Calculated properties

At the r2SCAN+rVV10 with HSE06 band edges level, a Ti interstitial in tetragonal Ba4Sb4Ti (space group P42/nmc) (at the allowed chemical potentials that minimize its formation energy) shows a formation energy in the +4 charge state with the Fermi level at the valence band maximum of 0.74 eV, a formation energy in the +3 charge state with the Fermi level at the valence band maximum of 0.35 eV, a formation energy in the +2 charge state with the Fermi level at the valence band maximum of 0.37 eV, a formation energy in the +1 charge state with the Fermi level at the valence band maximum of 1.12 eV, a formation energy in the 0 charge state with the Fermi level at the valence band maximum of 2.12 eV and a formation energy in the -1 charge state with the Fermi level at the valence band maximum of 3.32 eV.
According to r2SCAN+DMFT at 600 K with a fixed double counting, MnCoAl2 (space group P4/mmm) has a share of the density of states projected onto magnetic ions at the poorer gap edge in dynamical mean-field theory (0 if there is no gap or a wide band sets it) of 0.00 %.
According to r2SCAN+D4, tetragonal Ag2Cl4Zn (space group I-4) has an average electron effective mass of 0.37 m₀.
At the DFT (r2SCAN) level, trigonal CaO4S (space group P3121) shows a bulk modulus B_0 of 66 GPa. Measurements on CaO4S (anhydrite, Cmcm) find a bulk modulus of 56 GPa.
At the AM05 level, Sb substituting for W (site 2 of 3) in monoclinic N5V2W3 (space group Cm) (1/9 substitution) shows an electronic density of states near the Fermi level (within about 0.4 eV) of 0.276 states/eV per atom.
At the MACE-MPA-0 (machine-learned potential) level, trigonal BaCu2LaSn2 (space group P-3m1) shows a volume per atom of 27.5 Å³/atom.
At the DFT (r2SCAN) level, rhombohedral C3In2Ti5 (space group R-3m) shows an elastic stiffness constant C11 of 339 GPa, an elastic stiffness constant C12 of 78.3 GPa, an elastic stiffness constant C13 of 62.7 GPa, an elastic stiffness constant C33 of 283 GPa, an elastic stiffness constant C44 of 100 GPa and an elastic stiffness constant C14 of 1.4 GPa.
According to r2SCAN+rVV10 shifted to the HSE06 gap, monoclinic PaPu2Rb2S6 (space group C2/m) has a refractive index n_a at 589 nm of 3.09, a refractive index along c* at a wavelength of 589 nm of 2.03 and a refractive index n_b at 589 nm of 2.44.